First-principles data

1. orthorhombic MgTa$_2$O$_6$ (magnesium ditantalate) (#60): r2SCAN meta-GGA distance to the convex hull 0.0 meV/atom, E$_{coh}$ per atom 6.99 eV/atom, crystal density 7.84 g/cc, formation enthalpy with spin-orbit coupling -3.137 eV/atom
2. beta-BaV$_2$(P$_2$O$_7$)$_2$: r2SCAN+U rms displacement of P along the a axis at 298 K 0.072 Å, root-mean-square displacement of phosphorus atoms along b at 298 K 0.072 Å, root mean square atomic displacement (P, ∥ c, 298 K) 0.070 Å, rms displacement of O along the a axis at 298 K 0.095 Å, root-mean-square displacement of oxygen atoms along b at 298 K 0.095 Å, root mean square atomic displacement (O, ∥ c, 298 K) 0.092 Å
3. rhombohedral Al$_2$B$_3$N$_3$Sb$_2$ (#160): r2SCAN+rVV10 V/N 13 Å^3/atom
4. orthorhombic LiBa$_2$Sn$_6$ (#65): r2SCAN meta-GGA net magnetization 0.0 μB/atom
5. Si(111)/ZrS$_2$(0001) heterostructure: r2SCAN+rVV10 with HSE06 band edges valence band offset E$_v$(Si) − E$_v$(ZrS$_2$) 0.75 eV
6. tetragonal Cu$_2$FeO$_4$ (#141): r2SCAN+U V/N 11 Å^3/atom
7. monoclinic Co$_2$Ni$_2$Ir (#12): r2SCAN meta-GGA interband contribution to ε$_2$ at 3 eV 18, interband contribution to ε$_2$ at 5 eV 5.6
8. HfMn2B4 (Immm), (001) surface: r2SCAN meta-GGA surface energy σ 2.0 J/m^2